DFT results

orthorhombic CuNiSbS3 [P212121, no. 19], iron dopant on a nickel site, at the chemical potential limit most favorable to the defect by r2SCAN with HSE06 band edges (remark: further charges may be stable) → formation energy at the VBM for charge state +1 0.25 eV, formation energy at the VBM for charge state 0 0.90 eV, formation energy at the VBM for charge state -1 2.35 eV, formation energy at the VBM for charge state -2 3.74 eV
Mn3(BO3)2 [Pnnm], (010) surface, ending in O over B, 2 O and 3 Mn by r2SCAN+U → local moment on the manganese atoms nearest the surface 4.08 μB
rhombohedral ScI3 [R-3, no. 148], zinc dopant on a scandium site by r2SCAN+rVV10 with HSE06 band edges (remark: further charges may be stable) → free-to-bound emission linewidth at 300 K (electron capture in charge state 0) 0.51 eV
BaAu2SnSb [I-4m2] by r2SCAN+rVV10 → shear modulus 20.8 GPa, Young's modulus (Y) 56.6 GPa, Poisson's ratio (μ) 0.36, mass density 9.73 g/cm3, modulus of hydrostatic compression 69.5 GPa, elastic anisotropy (universal index) 0.71
tetragonal Sr2RhTaO6 [I4/m, no. 87] by r2SCAN → electric field gradient Vzz at Sr -3.74 ×10²¹ V/m², (Vxx − Vyy)/Vzz at the Sr site 0.00, absolute value of eQV_zz/h at the strontium nucleus 27.6 MHz, highest nuclear quadrupole resonance frequency of strontium 4.60 MHz, electric field gradient Vzz at Rh 0.74 ×10²¹ V/m², (Vxx − Vyy)/Vzz at the Rh site 0.00
soluble anhydrite (CaSO4) [P6222, no. 180], holes by HSE06 with spin–orbit coupling → thermopower at 300 K for a doping level of 1e+18 cm⁻³ 666 uV/K, thermopower at 300 K for a doping level of 1e+19 cm⁻³ 468 uV/K, thermopower at 300 K for a doping level of 1e+20 cm⁻³ 274 uV/K, thermopower at 300 K for a doping level of 1e+21 cm⁻³ 110 uV/K
rhombohedral Ag2Mn(BO3)2 [R-3, no. 148], at T = 300 K by r2SCAN+U → intragranular κ_lat along the a axis (grain size 100 nm) 3.1 W m⁻¹ K⁻¹, κL ∥ b (within one 100 nm grain) 3.1 W m⁻¹ K⁻¹, c-axis lattice thermal conductivity of a single 100 nm grain 1.3 W m⁻¹ K⁻¹
trigonal ordered HfAs0.75P0.25 [P-3m1, no. 164] by r2SCAN → incompressibility 139 GPa
amorphous InGaZnSiOx (In:Ga:Zn:Si = 55:17:17:11) by r2SCAN+rVV10 (remark: a learned potential made the glass) → average Born dynamical charge of gallium 2.91 e, average Born dynamical charge of indium 3.23 e, average Born dynamical charge of oxygen -2.04 e, average Born dynamical charge of silicon 3.29 e, average Born dynamical charge of zinc 2.14 e
trigonal CsTlAsH [P3m1, no. 156] by r2SCAN+rVV10 → mean Bader effective charge QB of Cs 0.73 e, mean Bader effective charge QB of Tl 0.10 e, mean Bader effective charge QB of As -0.46 e, mean Bader effective charge QB of H -0.37 e
orthorhombic TaMo3 [Immm, no. 71] by r2SCAN → critical temperature Tc (Coulomb pseudopotential μ* = 0.10) 0.00 K, critical temperature Tc (Coulomb pseudopotential μ* = 0.16) 0.00 K
tetragonal Ga4GeSb2Te [I-42m, no. 121], (101)-oriented surface, top layer half a layer of Te, then Ga by r2SCAN+rVV10 → half the trace of the surface stress tensor (tensile positive) 0.5 N/m